Simulation summary

Lu₃ScZn₂In₂ in I4mm, tetragonal was studied in HSE12s, where its near-Fermi-level density of states (DOS, window half-width ≈ 0.4 eV) equals 0.503 states/eV per atom and its mixing energy relative to Sc₂ZnIn and Lu₂ZnIn in the P4/mmm structure equals 5.868 meV/atom.
Pd₃Ni₃GeSi₅ in P4mm, tetragonal was studied in optB86b-vdW, where its near-Fermi-level density of states (DOS, window half-width ≈ 0.4 eV) equals 0.306 states/eV per atom.
Within optPBE-vdW, TaW₈ in I4/mmm, tetragonal (remark: doubtful) is found to have a near-Fermi-level density of states (DOS, window half-width ≈ 0.4 eV) of 0.465 states/eV per atom.
Within HSE03, Pd2Bi in Cmc21 is found to have a near-Fermi-level density of states (DOS, window half-width ≈ 0.4 eV) of 0.293 states/eV per atom.
Within GGA-PBEsol, PuRh₃B₂ in P6/mmm, hexagonal is found to have a near-Fermi-level density of states (DOS, window half-width ≈ 0.4 eV) of 1.129 states/eV per atom, a spin polarization near the Fermi level of 70.15 % and a maximum local spin moment of 4.830 μ_B.
Within GGA-PBEsol, a neutral Au-on-Sc antisite (8-fold site) in Sc3Pt2Au in P4/mmm (24-atom cell) is found to have a near-Fermi-level density of states (DOS, window half-width ≈ 0.4 eV) of 0.567 states/eV per atom.
An As_Si center in Co₃Si in P6₃/mmc, hexagonal (1 in 6) was studied in LDA, where its near-Fermi-level density of states (DOS, window half-width ≈ 0.4 eV) equals 1.378 states/eV per atom.
Within HISS, a Mo_Ti center in TiRu₂Ni₂Al₃ in Cm, monoclinic (1 in 4) is found to have a near-Fermi-level density of states (DOS, window half-width ≈ 0.4 eV) of 0.296 states/eV per atom.
TiWAl₁₀ in P312, trigonal (+1.5% biaxial strain in the (0001) plane) was studied in SCAN+rVV10, where its near-Fermi-level density of states (DOS, window half-width ≈ 0.4 eV) equals 0.361 states/eV per atom and its spin polarization near the Fermi level equals -28.76 %.
A neutral Al-on-Ir antisite (site 3 of 3) in La2Ir4AlSn3 in P-4m2 (30-atom cell) was studied in HSE06, where its near-Fermi-level density of states (DOS, window half-width ≈ 0.4 eV) equals 0.407 states/eV per atom.
PtNi6AgAl8 in Cmmm was studied in GGA-PBEsol, where its near-Fermi-level density of states (DOS, window half-width ≈ 0.4 eV) equals 0.377 states/eV per atom.
Within mBEEF, a Ba_La center (next to 2 Si and 4 Te) in La₅SiTe₄ in I4/m, tetragonal (1 in 20) is found to have a near-Fermi-level density of states (DOS, window half-width ≈ 0.4 eV) of 0.574 states/eV per atom.